- Cs2CoCl5F (I4mm): DFT-PBEsol (remark: another spin order may be lower) magnetic moment 1.00 μB/formula unit